First-principles data

MgSeO4 [Pnma, No. 62], Li(Mg) defect | DD-RSH-CAM (remark: further charges may be stable) | E_c − ε(+/0) 6.46 eV | ε(0/−) − E_v 2.92 eV | E_c − ε(0/−) 5.52 eV
zinc-blende InP [F-43m], Si on In's site | HSE (remark: further charges may be stable) | E_c − ε(+/0) 0.00 eV [observed: InP (F-43m): defect level below the conduction band = 7 meV, or 0.007 eV (for Si, donor, In site)]
CuLa3SiSe7 [P6_3, No. 173], Cr(Cu) defect | DD-RSH-CAM | E_c − ε(2+/+) 1.78 eV | E_c − ε(+/0) 0.59 eV
ReBa2LiN4 [P2_1/m, No. 11], Mg(Li) defect | r²SCAN with HSE06 band edges | E_c − ε(+/0) 0.05 eV